Q: What does r²SCAN+rVV10 give for thallium silver technetium bromide (TlAgTcBr₆) in P312, trigonal?
A: The Tc NQCC (absolute value) is 0.682 MHz, the highest nuclear quadrupole resonance frequency of technetium is 0.112 MHz, the principal component of the electric field gradient at the bromine site is 31.1 ×10²¹ V/m², the Br quadrupolar asymmetry parameter η_Q is 0.40, the Br NQCC (absolute value) is 232 MHz and the highest nuclear quadrupole resonance frequency of bromine is 119 MHz.

Task: estimate the r²SCAN+rVV10 result for cesium copper sulfide (CsCu₃S₂) in P3̄m1, trigonal.
Answer: ΔE_f -0.6 eV atom⁻¹

Task: estimate the r²SCAN + spin-orbit coupling result for CuSeO₄ (copper selenate) in C2/c, monoclinic.
Answer: magnetization due to electron spin 0.14 T

Q: What does r²SCAN+rVV10 give for VBr₃F₆ in P1̄, triclinic?
A: The calculated smallest direct gap is 1.28 eV.

Experimentally, SiO2 (amorphous, glass) has a formation enthalpy of -903.49 kJ/mol.
Q: What does r2SCAN meta-GGA give for seifertite (SiO2) in Pbcn?
A: The ΔE_f is -2.8 eV atom⁻¹.

Task: estimate the r²SCAN+rVV10 shifted to the HSE06 gap result for strontium bismuth sulfide (Sr₄Bi₂S) in I4/mmm, tetragonal.
Answer: calculated absorption edge offset above E_g 0.25 eV, photon energy at which the direct absorption coefficient reaches 10 μm⁻¹ 1.64 eV, linear absorption coefficient (direct transitions, 589 nm) 21 per μm and ideal solar cell efficiency η (thickness L = 0.5 μm, direct absorption) 24.5 %

Task: estimate the r²SCAN+U result for Hg-1212 (Hg-1212).
Answer: E_above_hull 2 meV atom⁻¹, crystal density 6.39 g/cm3 and E_form (SOC) -1.952 eV atom⁻¹

Task: estimate the r2SCAN meta-GGA result for Ca₃C₃Br₂ in Cmcm, orthorhombic.
Answer: average Ca Bader charge 1.50 e, average C Bader charge -0.96 e and average Br Bader charge -0.82 e

Task: estimate the r²SCAN + spin-orbit coupling result for hole carriers in tantalum vanadium oxide (Ta₉VO₂₅) in I4̄, tetragonal (remark: The holes are so heavy that they may hop rather than move in bands, which the calculation assumes).
Answer: Seebeck coefficient (1e+18 cm⁻³ doping, 300 K) 686 μV K⁻¹, Seebeck coefficient (1e+19 cm⁻³ doping, 300 K) 488 μV K⁻¹, Seebeck coefficient (1e+20 cm⁻³ doping, 300 K) 292 μV K⁻¹ and Seebeck coefficient (1e+21 cm⁻³ doping, 300 K) 118 μV K⁻¹

Q: What does r2SCAN meta-GGA give for BaPt₃AuGa intermetallic in P6̄m2, hexagonal?
A: The reflectivity at 450 nm is 51 %, the reflectivity at 550 nm is 56 %, the reflectivity at 633 nm is 58 % and the reflectivity at 650 nm is 59 %.

Task: estimate the r2SCAN meta-GGA result for Zr₅Co₄Zn intermetallic in P4/mmm, tetragonal.
Answer: principal component of the electric field gradient at the zinc site 0.17 ×10²¹ V/m², Zn quadrupolar asymmetry parameter η_Q 0.00, Zn NQCC (absolute value) 0.513 MHz and highest nuclear quadrupole resonance frequency of zinc 0.154 MHz

Task: estimate the r2SCAN meta-GGA result for dysprosium tungsten boride (DyWB₄) in Pbam, orthorhombic (T/K = 300).
Answer: median mean free path of heat-carrying phonons 250 nm, thermal-conductivity-weighted median phonon group velocity 3.9 km s⁻¹ and thermal-conductivity-weighted median phonon lifetime 64 ps